First-principles data

SrLaFeTcO6 (Pc) / r2SCAN meta-GGA / maximum on-site magnetic moment: 3.82 μ_B / net magnetization: 0.19 T / energy gain of the FM state over the most stable alternative spin configuration: -152.8 meV per magnetic atom
Hg4S3Te (Cm) / PET-MAD-S 1.6 (machine-learned potential) / Voigt–Reuss–Hill shear modulus: 12.59 GPa / Hill-averaged Young's modulus: 34.70 GPa / Poisson's ratio (Hill): 0.378 / polycrystalline longitudinal elastic wave velocity v_l: 2.920 km/s / isotropic aggregate V_S: 1.294 km/s / elastic-constant Debye temperature T_D: 142.6 K